monoclinic HfMoO4 (No. 14) by r2SCAN+U => conventional cell volume (Z = 4) 256.3 Å³
tetragonal IrCuBe2 (No. 123) by r²SCAN => unit cell volume (Z = 1) 41.68 Å³, volume per atom 10.42 Å³
tetragonal In2SnS (No. 122) by PET-OMat-S (machine-learned potential) => unit cell volume (16 atoms) 516.8 Å³, volume per atom 32.30 Å³
orthorhombic YRhZn (No. 63) by r²SCAN => unit cell volume (12 atoms) 225.0 Å³
tetragonal Ir2Pt2Ni3Al7 (No. 123) by r²SCAN => cell volume V (14 atoms) 182.1 Å³, volume per atom 13.01 Å³
tetragonal ZnLaCoAl2 (No. 123) by PBEsol => unit cell volume (Z = 1) 93.21 Å³, volume per atom 18.64 Å³
orthorhombic Sr2IrPtSn4 (No. 38) by HSE06 => unit cell volume 393.6 Å³, number of formula units Z 2
rhombohedral Al7P2As3Sb2 (No. 160) by PBEsol => unit cell volume (hexagonal axes) 1000 Å³, number of atoms in the cell 42
rhombohedral Al2Mo3O12 (aluminium molybdate) (No. 148) by r²SCAN => cell volume (hexagonal axes) 1612 Å³, number of formula units Z 6
tetragonal Zr2Nb5Pb (No. 123) by r²SCAN => unit cell volume 159.8 Å³, number of atoms in the cell 8, volume per atom 19.97 Å³
Ti2NbV2Fe (C2/m) by MS1 => cell volume (Z = 2) 180.0 Å³
TaMnNi6 (P4/mmm) by r²SCAN => unit cell volume 92.80 Å³, number of atoms in the cell 8
NaTlO2 (R-3m) by PBE => unit cell volume (hexagonal axes, 12 atoms) 169.0 Å³
CoAs2 (Pa-3) by PBEsol => unit cell volume 183.3 Å³, number of formula units Z 4
tetragonal SnSrTa2O6 (No. 123) by PBE => cell volume (Z = 1) 133.0 Å³
brucite magnesium dihydroxide (No. 164) by HSE06+D3 => unit cell volume 38.60 Å³, number of atoms in the cell 5